Q: What does r2SCAN+rVV10 give for a configurationally random alloy of Hg₀.₇₃₃Ge₀.₂₆₇Te (F4̄3m, cubic) (remark: The cell didn't keep the structure that is given, since its atoms moved up to 1.0 Å from their sites and it was strained by 5%, so its values are those of a distorted form)?
A: The mean Hg–Te bond distance in the given structure is 2.86 angstrom and the mean Ge–Te bond distance in the given structure is 2.87 angstrom.